Within a learned potential, amorphous Si36Al31La25Ta8 oxynitride with 18% N is found to have a density of 4.318 g cm⁻³, an atomic number density of 73.168 atoms/nm³ and an average coordination number of the cations of 4.979.

One bismuth and one lanthanum atom with their lattice sites swapped in La₃BiO₆ (lanthanum bismuth oxide) (space group #148) (charge: 0) was studied in r²SCAN, where its formation energy of a close antisite pair equals 0.08 eV.

Hf₀.₆₁Ti₀.₁₇Nb₀.₁₂Ta₀.₁O₂.₁₁ glass was studied in r²SCAN with HSE06's shift (remark: a learned potential made the glass), where its calculated Tauc gap equals 4.400 eV and its n (λ = 633 nm) equals 2.171.

Within r²SCAN, CdInGaSe2Te2 (space group C2) (at 3 GPa) is found to have a wavenumber of the lowest-lying optical phonon at the Brillouin zone centre (negative if imaginary) of 48.85 1/cm, an ε∞ (isotropic average) of 7.770 and an orientationally averaged refractive index in the long-wavelength limit of 2.787.